DFT results

| crystal | symmetry | functional | Y 4d PDOS per atom integrated over occupied states | occupied Y 4d band centre relative to E$_F$ [eV] | Ru 4d PDOS per atom integrated over occupied states | occupied Ru 4d band centre relative to E$_F$ [eV] |
|---|---|---|---|---|---|---|
| Y-Mg-Ru compound Y$_2$MgRu$_3$ | P6$_3$/mmc, #194 | r²SCAN | 2.1 | -2.04 | 7.4 | -2.21 |